trigonal LaMgOsO₆ (P312) by DFT-r2SCAN → E_hull 33 meV atom⁻¹, energy of cohesion 5.67 eV/atom, Fermi-level density of states 0.44 per eV per atom, γ_bare 9.36 mJ/(mol K²), mass per unit volume 6.22 g cm⁻³, SOC-corrected formation energy -2.250 eV/atom
tetragonal La₂YSnO (P4/mmm) by DFT-r2SCAN → E_hull 107 meV atom⁻¹, energy of cohesion 5.25 eV/atom, Fermi-level density of states 0.75 per eV per atom, γ_bare 8.80 mJ/(mol K²), mass per unit volume 6.74 g cm⁻³, SOC-corrected formation energy -1.637 eV/atom
amorphous Ge13Te52S35 by r2SCAN+rVV10 (remark: a learned potential made the glass) → phonon contribution to the entropy at 300 K 5.06 k_B per atom, zero-point vibrational energy 28.3 meV atom⁻¹
monoclinic RuBC (P2₁/m) by PBEsol+DMFT → γel 3.498 mJ/(mol K²)